When La6Mg5Ag (Cmmm) is calculated with r²SCAN, the wavelength (dip in reflectance) is 530 nm and the reflectance (dip in reflectance) is 54 %.
When Mg8Pt2Au (Immm) is calculated with r²SCAN, the wavelength (dip in reflectance) is 520 nm and the reflectance (dip in reflectance) is 52 %.